Simulation summary

Calculations on MgZnMo2N4 (space group Pm) with r2SCAN yield a unit cell volume of 78.16 Å³ and a number of formula units Z of 1.
Calculations on rhodium aluminum germanide (Rh₂AlGe) (space group P4/mmm, No. 123) with r2SCAN yield a unit cell volume (4 atoms) of 54.84 Å³ and a volume per atom of 13.71 Å³.
With PET-OMAD-S (machine-learned potential), we obtain for Hf2CS MAX phase (space group P63/mmc) a cell volume V of 115.9 Å³ and a number of atoms in the cell of 8.
With HSE06+D3, we obtain for C₁₀H₆Ga₂F₄N₄ (space group C2/m, No. 12) a cell volume V (Z = 2) of 636.8 Å³ and a volume per atom of 12.25 Å³.
Calculations on nickel zinc arsenide (NiZnAs) (space group F4̄3m, No. 216) with optB88-vdW yield a volume of the unit cell of 186.6 Å³, a number of atoms in the cell of 12 and a volume per atom of 15.55 Å³.
With optB88-vdW, we obtain for IrGa (space group Pnma) a conventional cell volume (8 atoms) of 122.1 Å³ and a volume per atom of 15.26 Å³.
With r2SCAN+rVV10, we obtain for thallium hafnium selenide (Tl₂HfSe₃) (space group P2₁/m, No. 11) a volume of the unit cell of 333.1 Å³ and a number of atoms in the cell of 12.
With PBEsol, we obtain for CaCdZn (space group P-6m2) a unit cell volume of 68.40 Å³, a number of atoms in the cell of 3 and a volume per atom of 22.80 Å³.
Calculations on ordered SnHgSe₀.₅Te₁.₅ (space group C2/m, No. 12) with PET-MAD-S 1.6 (machine-learned potential) yield a unit cell volume (16 atoms) of 467.5 Å³ and a volume per atom of 29.22 Å³.
Calculations on Zr2AlO5 (space group Cmcm) with PBEsol yield a volume of the conventional unit cell of 396.9 Å³, a number of formula units Z of 4 and a volume per atom of 12.40 Å³.
With MACE-MPA-0 (machine-learned potential), we obtain for EuAg₂Au₃ intermetallic (space group P6/mmm, No. 191) a volume of the conventional unit cell of 130.5 Å³ and a number of atoms in the cell of 6.
Calculations on MgPdAgIn intermetallic (space group F4̄3m, No. 216) with HSE06 yield a volume of the conventional unit cell of 283.6 Å³ and a number of formula units Z of 4.